Simulation summary

crystal, symmetry, functional, result
BaYMn4P4, #123, r2SCAN meta-GGA, unit cell volume 183.9 Å³; number of atoms in the cell 10
hexagonal NiS, -, r2SCAN meta-GGA, conventional cell volume (Z = 2) 52.66 Å³; volume per atom 13.17 Å³
Co13Ga3, #38, r2SCAN meta-GGA, volume of the conventional unit cell 363.2 Å³; number of atoms in the cell 32
In5AlP4Sb2, #156, r²SCAN+SOC, cell volume 332.6 Å³; number of atoms in the cell 12
ScZr2H5, #156, r2SCAN meta-GGA, cell volume (16 atoms) 162.1 Å³
Ge2Sn, #156, PET-MAD-S 1.6 (machine-learned potential), cell volume 325.5 Å³; number of atoms in the cell 12
Cr(SH)S, #62, r2SCAN meta-GGA, cell volume (Z = 4) 242.4 Å³; volume per atom 15.15 Å³
H2CdO2, #164, PBEsol+D3, unit cell volume 46.11 Å³; number of formula units Z 1; volume per atom 9.223 Å³